{"formula": "CdMg₃Se₄", "sg": "P4̄3m, #215", "xc": "r2SCAN+rVV10", "conventional cell volume [Å³]": 212.8, "number of atoms in the cell": 8}
{"formula": "AlBLi₂O₄", "sg": "I4̄, #82", "xc": "r²SCAN", "unit cell volume (16 atoms) [Å³]": 137.8}
{"formula": "CuNi₈", "sg": "I4/mmm, #139", "xc": "EAM (force field)", "volume of the conventional unit cell [Å³]": 198.0, "number of formula units Z": 2, "volume per atom [Å³]": 11.00}
{"formula": "Li₃NbS₂Se₂", "sg": "Cmm2, #35", "xc": "r²SCAN", "conventional cell volume (Z = 2) [Å³]": 463.8}
{"formula": "As₂Co₂Rb", "sg": "I4/mmm, #139", "xc": "r²SCAN", "volume of the conventional unit cell [Å³]": 202.0, "number of formula units Z": 2}
{"formula": "AlAs₂Ga", "sg": "C2, #5", "xc": "GFN1-xTB (tight binding)", "cell volume (24 atoms) [Å³]": 547.6}
{"formula": "C₃HfNb₄", "sg": "P6₃/mmc, #194", "xc": "GGA-PBEsol", "unit-cell volume [Å³]": 214.3, "number of atoms in the cell": 16}
{"formula": "C₅HfNb₄", "sg": "R3̄m, #166", "xc": "SevenNet-l3i5 (machine-learned potential)", "volume of the unit cell (hexagonal axes) [Å³]": 349.1, "number of atoms in the cell": 30, "volume per atom [Å³]": 11.64}
{"formula": "Al₁₂Mg₁₆Ti", "sg": "I4̄3m, #217", "xc": "r²SCAN", "unit cell volume [Å³]": 1123, "number of atoms in the cell": 58, "volume per atom [Å³]": 19.37}
{"formula": "hexagonal-diamond Ge", "sg": "P63/mmc", "xc": "MACE-MPA-0 (machine-learned potential)", "volume of the unit cell (4 atoms) [Å³]": 94.29}
{"formula": "double perovskite CuIrLa₂O₆", "sg": "P2₁/c, #14", "xc": "r²SCAN", "unit cell volume (Z = 2) [Å³]": 251.4}
{"formula": "Ag2HgGeS2Te2", "sg": "Aem2", "xc": "r²SCAN", "conventional cell volume (Z = 4) [Å³]": 881.6}